Simulation summary

With r2SCAN+SOC, we obtain for tetragonal HfTe4 (P4/mcc, No. 124) a unit cell volume of 323.7 Å³, a number of atoms in the cell of 10 and a volume per atom of 32.37 Å³.
With MACE-MPA-0 (machine-learned potential), we obtain for trigonal CV2 (P-3m1, No. 164) a cell volume (3 atoms) of 32.68 Å³.
Calculations on tetragonal Sn4AsTe3 (P4/mmm, No. 123) with r2SCAN+rVV10 yield a unit cell volume (8 atoms) of 235.8 Å³ and a volume per atom of 29.48 Å³.
With r2SCAN+rVV10, we obtain for rhombohedral ThSc3Zr6Pt7Au3Pb7Sn3 (R3m, No. 160) a conventional cell volume (hexagonal axes, 90 atoms) of 2044 Å³.
Calculations on orthorhombic In2GaSb3 (Imm2, No. 44) with LDA yield a cell volume of 380.1 Å³ and a number of atoms in the cell of 12.
Calculations on hcp Mg (P63/mmc) with LDA yield a conventional cell volume of 43.22 Å³ and a number of atoms in the cell of 2.
Calculations on V3W (P4/mmm) with r²SCAN yield a volume of the unit cell (4 atoms) of 55.62 Å³.
Calculations on cubic TiAuGa (F-43m, No. 216) with r²SCAN yield a cell volume V of 221.3 Å³ and a number of formula units Z of 4.
With r²SCAN, we obtain for Ba2Sc12Pd10CuSb12S2 (P-4m2) a cell volume (39 atoms) of 881.0 Å³.
Calculations on tetragonal MoWAl (I4mm, No. 107) with rev-vdW-DF2 yield a unit-cell volume (Z = 2) of 93.38 Å³.
Calculations on cubic Li4Zn4AsP3 (P-43m, No. 215) with MACE-MPA-0 (machine-learned potential) yield a cell volume V (12 atoms) of 196.1 Å³.
Calculations on Ti6GaO (R-3) with r²SCAN yield a volume of the conventional unit cell (hexagonal axes) of 360.7 Å³ and a number of formula units Z of 3.